Computed values

Ba2MgF6 (No. 164), 300 K by r²SCAN -> a-axis lattice thermal conductivity 2.1 W/(m K), κL,b 2.1 W/(m K), κ_lat (c axis) 2.4 W/(m K)
Sr2CaP4 (No. 43), 600 K by r²SCAN+rVV10 -> lattice component of thermal conductivity (κl) 1.2 W/(m K), κ_lat without phonon-isotope scattering 1.2 W/(m K), lattice thermal conductivity including grain-boundary scattering (100 nm grains) 0.91 W/(m K), lattice thermal diffusivity 0.71 mm²/s, volumetric specific heat at constant volume 1.64 MJ/(m³ K), anharmonic phonon linewidth as a percentage of phonon frequency (weighted by heat capacity) 5.7
HfTi2Ni3PdAs4 (Pm), at 600 K by r²SCAN (remark: metallic, and in good metals electrons carry most of the heat; the lattice part leaves out scattering by electrons, so may be too high) -> a-axis lattice thermal conductivity 1.7 W/(m K), κL,b 2.6 W/(m K), κ_lat (c axis) 2.3 W/(m K)
double perovskite Cs2NaFeCl6, 300 K by r²SCAN+U+rVV10 -> lattice component of thermal conductivity (κl) 0.88 W/(m K), κ_lat without phonon-isotope scattering 0.89 W/(m K), lattice thermal conductivity including grain-boundary scattering (100 nm grains) 0.76 W/(m K), lattice thermal diffusivity 0.61 mm²/s, volumetric specific heat at constant volume 1.46 MJ/(m³ K), anharmonic phonon linewidth as a percentage of phonon frequency (weighted by heat capacity) 5.7
Mg2Mn2Ta2O9 (No. 165), 600 K by r²SCAN+U -> a-axis lattice thermal conductivity 2.9 W/(m K), κL,b 2.9 W/(m K), κ_lat (c axis) 2.9 W/(m K)
ScGaO3 (No. 185), 600 K by r²SCAN -> a-axis lattice thermal conductivity 6.3 W/(m K), κL,b 6.3 W/(m K), κ_lat (c axis) 6.5 W/(m K)
Sm3MnGaS7 (P63), at 600 K by r²SCAN -> lattice component of thermal conductivity (κl) 1.0 W/(m K), κ_lat without phonon-isotope scattering 1.0 W/(m K), lattice thermal conductivity including grain-boundary scattering (100 nm grains) 0.84 W/(m K), lattice thermal diffusivity 0.54 mm²/s, volumetric specific heat at constant volume 1.87 MJ/(m³ K), anharmonic phonon linewidth as a percentage of phonon frequency (weighted by heat capacity) 5.3
MoO3 (No. 176), 600 K by r²SCAN -> a-axis lattice thermal conductivity 1.0 W/(m K), κL,b 1.0 W/(m K), κ_lat (c axis) 4.4 W/(m K)
AlSb (P42/mnm), at 600 K by r²SCAN+rVV10 -> a-axis lattice thermal conductivity 6.2 W/(m K), κL,b 6.2 W/(m K), κ_lat (c axis) 9.3 W/(m K)
Nb3SeI3Br4 (No. 156), 300 K by r²SCAN+rVV10 -> lattice component of thermal conductivity (κl) 2.9 W/(m K), κ_lat without phonon-isotope scattering 2.9 W/(m K), lattice thermal conductivity including grain-boundary scattering (100 nm grains) 1.9 W/(m K), lattice thermal diffusivity 2.1 mm²/s, volumetric specific heat at constant volume 1.39 MJ/(m³ K), anharmonic phonon linewidth as a percentage of phonon frequency (weighted by heat capacity) 0.98
AgInS2 (R-3m), at 300 K by r²SCAN -> lattice component of thermal conductivity (κl) 4.0 W/(m K), κ_lat without phonon-isotope scattering 4.0 W/(m K), lattice thermal conductivity including grain-boundary scattering (100 nm grains) 3.1 W/(m K), lattice thermal diffusivity 2.5 mm²/s, volumetric specific heat at constant volume 1.59 MJ/(m³ K), anharmonic phonon linewidth as a percentage of phonon frequency (weighted by heat capacity) 3.3
CaTeO4 (No. 60), 600 K by r²SCAN -> lattice component of thermal conductivity (κl) 2.9 W/(m K), κ_lat without phonon-isotope scattering 2.9 W/(m K), lattice thermal conductivity including grain-boundary scattering (100 nm grains) 2.2 W/(m K), lattice thermal diffusivity 1.1 mm²/s, volumetric specific heat at constant volume 2.74 MJ/(m³ K), anharmonic phonon linewidth as a percentage of phonon frequency (weighted by heat capacity) 3.3